{"compound": "orthorhombic PtSiSb2", "space_group": "Pmn21", "method": "r2SCAN+rVV10", "mass density [g/cm³]": 8.54, "ΔE vs. competing phases [meV per atom]": 32, "cohesive energy Ec [eV/atom]": 4.50, "electronic DOS g(EF) [per eV per atom]": 0.14}
{"compound": "rhombohedral Pt3MnO8", "space_group": "R-3m", "system": "at 300 kelvin", "method": "r2SCAN+rVV10", "grain-interior phonon thermal conductivity parallel to a at 100 nm grain size [W/mK]": 46, "lattice thermal conductivity along the b axis within a single 100 nm grain [W/mK]": 46, "grain-interior phonon thermal conductivity parallel to c at 100 nm grain size [W/mK]": 2.2}
{"compound": "tetragonal USbSe", "space_group": "P4/nmm", "method": "r2SCAN+rVV10", "shortest Sb–Sb bond length [Å]": 2.96, "minimum uranium–selenium bond distance d_min [Å]": 3.00}
{"compound": "tetragonal Pt4Zr3As4", "space_group": "I-42m", "method": "HISS", "theoretical band gap [eV]": 1.30}
{"compound": "monoclinic TlCs2F5", "space_group": "C2/m", "method": "r2SCAN meta-GGA", "effective mass of holes at 14° to the bc-plane normal [m_0]": 32, "hole effective mass along the b axis [m_0]": 33}
{"compound": "Cu2BeSnSe4", "space_group": "I-4", "method": "r2SCAN meta-GGA", "heat of formation [eV/atom]": -0.48}
{"compound": "orthorhombic ZnGdRbTe3", "space_group": "Cmcm", "method": "r2SCAN+rVV10", "heat of formation [eV/atom]": -1.27}
{"compound": "tetragonal In2Ag2La", "space_group": "I4/mmm", "method": "r2SCAN meta-GGA", "Vzz at the La nucleus [×10²¹ V/m²]": 6.45, "asymmetry parameter of the electric field gradient at La": 0.00, "La quadrupolar coupling magnitude [MHz]": 32.1, "maximum lanthanum nuclear quadrupole resonance (NQR) frequency [MHz]": 6.88, "Vzz at the Ag nucleus [×10²¹ V/m²]": -2.92, "asymmetry parameter of the electric field gradient at Ag": 0.00}